First-principles data

Within DFT (r2SCAN), Pd$_4$Al$_3$Si [R3, no. 146] is found to have an ε″ (interband, 3 eV) of 16 and an ε″ (interband, 5 eV) of 6.8.
Sr3Pd2Ag4 [C2/m] was studied in DFT (r2SCAN), where its ε″ (interband, 0.5 eV) equals 8.4, its ε″ (interband, 0.75 eV) equals 4.2, its ε″ (interband, 1 eV) equals 7.5, its ε″ (interband, 1.25 eV) equals 15, its ε″ (interband, 1.5 eV) equals 13 and its ε″ (interband, 2 eV) equals 14.
WMo$_2$Cr$_3$ [Cmmm, no. 65] was studied in DFT (r2SCAN), where its ε″ (interband, 0.5 eV) equals 21, its ε″ (interband, 0.75 eV) equals 26, its ε″ (interband, 1 eV) equals 27, its ε″ (interband, 1.25 eV) equals 52, its ε″ (interband, 1.5 eV) equals 42 and its ε″ (interband, 2 eV) equals 35.
Ag$_3$SeF$_2$ [Immm, no. 71] was studied in DFT (r2SCAN), where its ε″ (interband, 3 eV) equals 3.4 and its ε″ (interband, 5 eV) equals 4.8.
Within DFT (r2SCAN), PdCu2Zn [P4/mmm] is found to have an ε″ (interband, 0.5 eV) of 27, an ε″ (interband, 0.75 eV) of 28, an ε″ (interband, 1 eV) of 33, an ε″ (interband, 1.25 eV) of 27, an ε″ (interband, 1.5 eV) of 24 and an ε″ (interband, 2 eV) of 16.
Within r2SCAN+rVV10, La$_3$SbN [P4/mbm, no. 127] is found to have an ε″ (interband, 3 eV) of 9.2 and an ε″ (interband, 5 eV) of 9.3.
La$_3$Ir$_2$CuIn$_3$ [P-62m, no. 189] was studied in DFT (r2SCAN), where its ε″ (interband, 0.5 eV) equals 63, its ε″ (interband, 0.75 eV) equals 35, its ε″ (interband, 1 eV) equals 35, its ε″ (interband, 1.25 eV) equals 28, its ε″ (interband, 1.5 eV) equals 28 and its ε″ (interband, 2 eV) equals 19.
Within DFT (r2SCAN), NbPd9In2 [P4/mmm] is found to have an ε″ (interband, 3 eV) of 16 and an ε″ (interband, 5 eV) of 6.0.
Am2ZrTiO6 [I4/m] was studied in r2SCAN+U, where its ε″ (interband, 0.5 eV) equals 11, its ε″ (interband, 0.75 eV) equals 12, its ε″ (interband, 1 eV) equals 11, its ε″ (interband, 1.25 eV) equals 7.4, its ε″ (interband, 1.5 eV) equals 1.3 and its ε″ (interband, 2 eV) equals 0.75.
Within DFT (r2SCAN), Ca$_2$InSi [P2$_1$/m, no. 11] is found to have an ε″ (interband, 3 eV) of 13 and an ε″ (interband, 5 eV) of 6.1.
Within DFT (r2SCAN), La$_2$Rh$_4$AgSb$_3$ [P-4m2, no. 115] is found to have an ε″ (interband, 3 eV) of 10 and an ε″ (interband, 5 eV) of 6.9.
Within DFT (r2SCAN), Zr$_3$Ni$_2$Ge$_4$ [C2/m, no. 12] is found to have an ε″ (interband, 0.5 eV) of 48, an ε″ (interband, 0.75 eV) of 35, an ε″ (interband, 1 eV) of 33, an ε″ (interband, 1.25 eV) of 30, an ε″ (interband, 1.5 eV) of 27 and an ε″ (interband, 2 eV) of 20.
Within DFT (r2SCAN), V2IrSi2 [P4/mbm] is found to have an ε″ (interband, 3 eV) of 16 and an ε″ (interband, 5 eV) of 9.1.
Within DFT (r2SCAN), Ta$_3$V$_2$W$_4$ [P-3m1, no. 164] is found to have an ε″ (interband, 0.5 eV) of 85, an ε″ (interband, 0.75 eV) of 39, an ε″ (interband, 1 eV) of 25, an ε″ (interband, 1.25 eV) of 21, an ε″ (interband, 1.5 eV) of 23 and an ε″ (interband, 2 eV) of 24.
Within DFT (r2SCAN), TaVGe [Pnma] is found to have an ε″ (interband, 0.5 eV) of 74, an ε″ (interband, 0.75 eV) of 52, an ε″ (interband, 1 eV) of 38, an ε″ (interband, 1.25 eV) of 32, an ε″ (interband, 1.5 eV) of 29 and an ε″ (interband, 2 eV) of 20.
Within DFT (r2SCAN), SrMg$_3$Ag$_9$ [C2/m, no. 12] is found to have an ε″ (interband, 3 eV) of 2.2 and an ε″ (interband, 5 eV) of 3.8.
Within DFT (r2SCAN), NbV$_6$Sn$_6$ [P6/mmm, no. 191] is found to have an ε″ (interband, 3 eV) of 14 and an ε″ (interband, 5 eV) of 15.
Within DFT (r2SCAN), Y$_2$MgSn$_2$ [Immm, no. 71] is found to have an ε″ (interband, 3 eV) of 13 and an ε″ (interband, 5 eV) of 8.1.
Sr3AgIn [Cmcm] was studied in DFT (r2SCAN), where its ε″ (interband, 3 eV) equals 5.1 and its ε″ (interband, 5 eV) equals 3.6.
SrNiAuSn$_2$ [P4/nmm, no. 129] was studied in DFT (r2SCAN), where its ε″ (interband, 3 eV) equals 7.0 and its ε″ (interband, 5 eV) equals 6.4.
Ca$_2$NiPd$_2$ [Immm, no. 71] was studied in DFT (r2SCAN), where its ε″ (interband, 0.5 eV) equals 68, its ε″ (interband, 0.75 eV) equals 30, its ε″ (interband, 1 eV) equals 22, its ε″ (interband, 1.25 eV) equals 22, its ε″ (interband, 1.5 eV) equals 18 and its ε″ (interband, 2 eV) equals 14.
Within DFT (r2SCAN), SrMgAl2Ge2 [P-3m1] is found to have an ε″ (interband, 3 eV) of 15 and an ε″ (interband, 5 eV) of 7.4.
Within DFT (r2SCAN), La4Rh7Ga6 [Im-3m] is found to have an ε″ (interband, 3 eV) of 19 and an ε″ (interband, 5 eV) of 7.7.
Within DFT (r2SCAN), Co$_2$Si$_3$P [P-4m2, no. 115] is found to have an ε″ (interband, 0.5 eV) of 41, an ε″ (interband, 0.75 eV) of 25, an ε″ (interband, 1 eV) of 12, an ε″ (interband, 1.25 eV) of 8.9, an ε″ (interband, 1.5 eV) of 6.9 and an ε″ (interband, 2 eV) of 7.7.
SrLaAu$_2$ [Amm2, no. 38] was studied in DFT (r2SCAN), where its ε″ (interband, 3 eV) equals 4.9 and its ε″ (interband, 5 eV) equals 5.9.
Ti$_5$Al [P-62m, no. 189] was studied in DFT (r2SCAN), where its ε″ (interband, 0.5 eV) equals 42, its ε″ (interband, 0.75 eV) equals 56, its ε″ (interband, 1 eV) equals 53, its ε″ (interband, 1.25 eV) equals 39, its ε″ (interband, 1.5 eV) equals 36 and its ε″ (interband, 2 eV) equals 22.
Within DFT (r2SCAN), CaMgAu$_4$ [P6/mmm, no. 191] is found to have an ε″ (interband, 3 eV) of 5.4 and an ε″ (interband, 5 eV) of 5.2.
Hf$_2$Al$_3$Ge$_2$ [C2/m, no. 12] was studied in DFT (r2SCAN), where its ε″ (interband, 3 eV) equals 27 and its ε″ (interband, 5 eV) equals 12.
ZrAgGa [P-62m, no. 189] was studied in DFT (r2SCAN), where its ε″ (interband, 3 eV) equals 8.6 and its ε″ (interband, 5 eV) equals 8.2.
Within DFT (r2SCAN), MgAu2In [P2/m] is found to have an ε″ (interband, 0.5 eV) of 48, an ε″ (interband, 0.75 eV) of 50, an ε″ (interband, 1 eV) of 59, an ε″ (interband, 1.25 eV) of 39, an ε″ (interband, 1.5 eV) of 38 and an ε″ (interband, 2 eV) of 20.
Within DFT (r2SCAN), Zr$_2$InN [R-3m, no. 166] is found to have an ε″ (interband, 3 eV) of 13 and an ε″ (interband, 5 eV) of 7.1.
Within DFT (r2SCAN), Pd$_6$ZnAs$_2$ [C2/m, no. 12] is found to have an ε″ (interband, 0.5 eV) of 95, an ε″ (interband, 0.75 eV) of 72, an ε″ (interband, 1 eV) of 41, an ε″ (interband, 1.25 eV) of 27, an ε″ (interband, 1.5 eV) of 22 and an ε″ (interband, 2 eV) of 16.